Simulation summary

compound, space group, theory, result
GdCu2O4, C2/c, r2SCAN, u_rms(Gd) along a at 298 K 0.066 Å; rms displacement of Gd along the b axis at 298 K 0.060 Å; r.m.s. amplitude of thermal vibration of Gd along the c-axis at T = 298 K 0.066 Å; u_rms(Cu) along a at 298 K 0.071 Å; rms displacement of Cu along the b axis at 298 K 0.058 Å; r.m.s. amplitude of thermal vibration of Cu along the c-axis at T = 298 K 0.071 Å
ZnV3O8, Iba2, r2SCAN+U, u_rms(O) along a at 298 K 0.097 Å; rms displacement of O along the b axis at 298 K 0.094 Å; r.m.s. amplitude of thermal vibration of O along the c-axis at T = 298 K 0.104 Å
LiGaV4O8, I-4, r2SCAN+U, r.m.s. amplitude of thermal vibration of Li along the c-axis at T = 298 K 0.095 Å; rms thermal displacement of Li atoms normal to the c axis at 298 K 0.096 Å; r.m.s. amplitude of thermal vibration of Ga along the c-axis at T = 298 K 0.061 Å; rms thermal displacement of Ga atoms normal to the c axis at 298 K 0.062 Å; r.m.s. amplitude of thermal vibration of V along the c-axis at T = 298 K 0.062 Å; rms thermal displacement of V atoms normal to the c axis at 298 K 0.062 Å
orthorhombic BaVO₃Cl, Pnma, r2SCAN, u_rms(Ba) along a at 298 K 0.101 Å; rms displacement of Ba along the b axis at 298 K 0.110 Å; r.m.s. amplitude of thermal vibration of Ba along the c-axis at T = 298 K 0.103 Å; u_rms(V) along a at 298 K 0.089 Å; rms displacement of V along the b axis at 298 K 0.069 Å; r.m.s. amplitude of thermal vibration of V along the c-axis at T = 298 K 0.090 Å
monoclinic caesium tin chloride, -, r2SCAN+rVV10, u_rms(Cs) along a at 298 K 0.220 Å; rms displacement of Cs along the b axis at 298 K 0.197 Å; r.m.s. amplitude of thermal vibration of Cs along the c-axis at T = 298 K 0.190 Å; u_rms(Sn) along a at 298 K 0.178 Å; rms displacement of Sn along the b axis at 298 K 0.189 Å; r.m.s. amplitude of thermal vibration of Sn along the c-axis at T = 298 K 0.199 Å
rhombohedral BaGe(BO₃)₂, R-3, r2SCAN, r.m.s. amplitude of thermal vibration of O along the c-axis at T = 298 K 0.105 Å; rms thermal displacement of O atoms normal to the c axis at 298 K 0.079 Å
orthorhombic Nb₃SiC, Cmcm, r2SCAN, u_rms(Nb) along a at 298 K 0.053 Å; rms displacement of Nb along the b axis at 298 K 0.058 Å; r.m.s. amplitude of thermal vibration of Nb along the c-axis at T = 298 K 0.054 Å; u_rms(Si) along a at 298 K 0.059 Å; rms displacement of Si along the b axis at 298 K 0.066 Å; r.m.s. amplitude of thermal vibration of Si along the c-axis at T = 298 K 0.060 Å